Simulation summary

When the Pt3Sn (111)/SrHfO3 (001) interface is calculated with r²SCAN+rVV10 (remark: this method failed a lab check: a work of adhesion's change between two substrates), the interfacial work of separation is 1.23 J m-2, the effective work of adhesion min(W_sep, 2γ_metal) is 1.23 J m-2 and the angle of contact is 106 deg.
We ran r²SCAN+rVV10 on cubic CdSe (110) on Zn2SnO4 (010) [spinel (110)] and found that its interfacial work of separation is 1.24 J m-2, its minimum interfacial distance is 2.25 angstrom and its interface dipole Δ is 0.252 eV.
We ran r²SCAN+rVV10 on InP (110) on AgGaSe2 (101) and found that its interfacial work of separation is 0.64 J m-2, its minimum interfacial distance is 2.30 angstrom and its interface dipole Δ is -0.33 eV.
We ran r²SCAN+rVV10 on Ag (110) on ZnGeAs2 (110) (remark: this method failed a lab check: work of separation) and found that its interfacial work of separation is 1.29 J m-2.
We ran r²SCAN+rVV10 on PdCoO2 (0001) on LaZn5 (0001), lattice match 2 and found that its interfacial work of separation is 4.82 J m-2, its minimum interfacial distance is 2.51 angstrom and its work function of PdCoO2 minus that of LaZn5 is 0.0984 eV.
When Pt (100) on orthorhombic CsPbBr3 (010), lattice match 2 is calculated with r²SCAN+rVV10 (remark: this method failed a lab check: work of separation), the interfacial work of separation is 1.14 J m-2.
When the Ca (111)/Y-terminated YB2 (11−21) interface is calculated with r²SCAN+rVV10, the interfacial work of separation is 1.24 J m-2, the effective work of adhesion min(W_sep, 2γ_metal) is 1.12 J m-2, the angle of contact is 0 deg and the interlayer distance at the interface is 2.22 angstrom.
We ran r²SCAN+rVV10 on BaZnO2 (10-12) on AlInAs2 (100) [zincblende (110)], lattice match 2 and found that its interfacial work of separation is 2.09 J m-2, its minimum interfacial distance is 1.72 angstrom and its interface dipole Δ is -1.63 eV.
We ran r²SCAN+rVV10 on F-43m InAs(111)A on P6322 BaAl2O4(0001) and found that its interfacial work of separation is 0.993 J m-2, its minimum interfacial distance is 2.18 angstrom and its interface dipole Δ is 2.20 eV.
When LaYO3 (100) on NiO (100) is calculated with r²SCAN+rVV10, the interfacial work of separation is 1.22 J m-2, the minimum interfacial distance is 1.99 angstrom and the interface dipole Δ is -0.36 eV.
When Sr2NBr (0001) on Ta3N5 (001) is calculated with r²SCAN+rVV10, the interfacial work of separation is 0.360 J m-2, the minimum interfacial distance is 2.80 angstrom and the interface dipole Δ is -0.308 eV.
When WN (10-12) on BaWO4 (001) is calculated with r²SCAN+rVV10 (remark: this method failed a lab check: work of separation), the interfacial work of separation is 2.13 J m-2.
We ran r²SCAN+rVV10 on Al (111) on Ir (111) and found that its interfacial work of separation is 5.46 J m-2, its minimum interfacial distance is 2.55 angstrom and its work function of Al minus that of Ir is -1.52 eV.
When P21/m ZrSe3(101) on C2221 BaNb2O6(021) is calculated with r²SCAN+rVV10, the interfacial work of separation is 0.479 J m-2, the minimum interfacial distance is 2.12 angstrom and the interface dipole Δ is 1.77 eV.
When P-4m2 Si3Ge(110) [diamond structure (100)] on I4/mmm Sr3Ti2O7(001) is calculated with r²SCAN+rVV10, the interfacial work of separation is 1.46 J m-2, the minimum interfacial distance is 1.68 angstrom and the interface dipole Δ is 3.52 eV.
We ran r²SCAN+rVV10 on the Pb (001)/Sn-terminated Zr2SnC (0001) interface and found that its interfacial work of separation is 1.26 J m-2, its effective work of adhesion min(W_sep, 2γ_metal) is 0.933 J m-2, its angle of contact is 0 deg and its interlayer distance at the interface is 2.75 angstrom.
We ran r²SCAN+rVV10 on FeP2 (010) on CsPbF3 (110) and found that its interfacial work of separation is 0.53 J m-2, its minimum interfacial distance is 2.03 angstrom and its interface dipole Δ is 1.77 eV.
When TiN (100) on ZnWO4 (010) is calculated with r²SCAN+rVV10 (remark: this method failed a lab check: work of separation), the interfacial work of separation is 0.83 J m-2.
When Fm-3m CoSi2(111) on R-3m Bi2Te2S(0001) is calculated with r²SCAN+rVV10 (remark: this method failed a lab check: work of separation), the interfacial work of separation is 0.408 J m-2.
When SiO2 (001) [P41212] on hexagonal GaN (10-10) is calculated with r²SCAN+rVV10, the interfacial work of separation is 0.61 J m-2 and the interface dipole Δ is 0.50 eV.
When Ta(110) on BeO(11−20) (wurtzite structure) is calculated with r²SCAN+rVV10 (remark: this method failed a lab check: a work of adhesion's change between two substrates), the interfacial work of separation is 1.34 J m-2, the effective work of adhesion min(W_sep, 2γ_metal) is 1.34 J m-2 and the angle of contact is 122 deg.
We ran r²SCAN+rVV10 on Ag (110) on Ag2SeO4 (011), lattice match 2 (remark: this method failed a lab check: work of separation) and found that its interfacial work of separation is 1.34 J m-2.
When Ag (111) on CaMg2N2 (0001) is calculated with r²SCAN+rVV10 (remark: this method failed a lab check: work of separation), the interfacial work of separation is 1.06 J m-2.
When TaC (100) on SrHg (100) is calculated with r²SCAN+rVV10, the interfacial work of separation is 1.21 J m-2, the minimum interfacial distance is 2.78 angstrom and the work function of TaC minus that of SrHg is 0.56 eV.
When P-3m1 Ac2O3(01-11) on Pnma YCuS2(101) is calculated with r²SCAN+rVV10, the interfacial work of separation is 1.23 J m-2, the minimum interfacial distance is 2.01 angstrom and the interface dipole Δ is -1.44 eV.
We ran r²SCAN+rVV10 on LaMg (100) on YZn (100) and found that its interfacial work of separation is 2.15 J m-2, its minimum interfacial distance is 2.94 angstrom and its work function of LaMg minus that of YZn is -1.84 eV.
When R-3m Ba2PCl(10-14) on P42/mnm SnO2(100) is calculated with r²SCAN+rVV10, the interfacial work of separation is 1.25 J m-2, the minimum interfacial distance is 2.42 angstrom and the interface dipole Δ is -2.81 eV.
When Ag(001) on TaC(001) (rock salt structure) is calculated with r²SCAN+rVV10, the interfacial work of separation is 1.68 J m-2, the effective work of adhesion min(W_sep, 2γ_metal) is 1.68 J m-2, the angle of contact is 73 deg and the interlayer distance at the interface is 2.46 angstrom.
When Pd13Te3 (100) on Ag (100) is calculated with r²SCAN+rVV10, the interfacial work of separation is 2.33 J m-2, the minimum interfacial distance is 2.62 angstrom and the work function of Pd13Te3 minus that of Ag is 0.411 eV.
When the Tl (0001)/MoSi2 (110) interface is calculated with r²SCAN+rVV10, the interfacial work of separation is 1.34 J m-2, the effective work of adhesion min(W_sep, 2γ_metal) is 0.94 J m-2, the angle of contact is 0 deg and the interlayer distance at the interface is 2.69 angstrom.
When NiSb (10-10) on NaCl (100) is calculated with r²SCAN+rVV10 (remark: this method failed a lab check: work of separation), the interfacial work of separation is 0.224 J m-2.
We ran r²SCAN+rVV10 on Cmcm La3TaO7(001) on Pm-3m SrTiO3(110) and found that its interfacial work of separation is 1.43 J m-2, its minimum interfacial distance is 2.03 angstrom and its interface dipole Δ is -0.957 eV.